DFT results

## Cu2O (Pn-3m)
r²SCAN results
specific heat at 300 K: 0.431 J/(g K)

## β-Ga2O3 (C2/m)
r²SCAN results
specific heat at 300 K: 0.492 J/(g K)

## TiNb3O6 (R-3, no. 148)
r2SCAN+U results
specific heat at 300 K: 0.454 J/(g K)

## MgHf2O5 (Cmcm)
r²SCAN results
specific heat at 300 K: 0.333 J/(g K)